DFT results

FeNi5B4 (C2/m)
functional: r2SCAN
remark: another spin order may be lower
net magnetic moment: 2.38 μB/formula unit

MgBe2Te2Se (P3m1)
functional: r2SCAN+rVV10
net magnetic moment: 0.00 μB/formula unit

Mn2CoB2 (Cmmm)
functional: r2SCAN
net magnetic moment: 6.93 μB/formula unit

tetragonal magnesium manganese(III) oxide
functional: revTPSS
net magnetic moment: 0.00 μB/formula unit